| formula | space group | functional | result |
|---|---|---|---|
| PuB₂O₆ | C2, #5 | r2SCAN+rVV10 | net moment μ_net of the free-standing layer 2 μB per formula unit; layer height h from lowest to highest nucleus 3.46 Å; basal spacing of the crystal 4.37 Å; nearest atom-pair distance across the interlayer gap 2.68 Å |
| FeNbSe₂ | P2₁/c, #14 | r2SCAN+rVV10 | net moment μ_net of the free-standing layer 1.97 μB per formula unit; layer height h from lowest to highest nucleus 4.11 Å; basal spacing of the crystal 6.67 Å; nearest atom-pair distance across the interlayer gap 3.67 Å |
| Mn₃CrTe₈ | R3̄m, #166 | r2SCAN+rVV10 | net moment μ_net of the free-standing layer 11.59 μB per formula unit; layer height h from lowest to highest nucleus 3.16 Å; layer strain upon isolation from the bulk -1.4 %; basal spacing of the crystal 6.35 Å; nearest atom-pair distance across the interlayer gap 3.95 Å |
| CoCrCl6 | C2 | r2SCAN+U+rVV10 | net moment μ_net of the free-standing layer 3 μB per formula unit; layer height h from lowest to highest nucleus 2.62 Å; layer strain upon isolation from the bulk 0.0 %; basal spacing of the crystal 5.72 Å; nearest atom-pair distance across the interlayer gap 3.60 Å |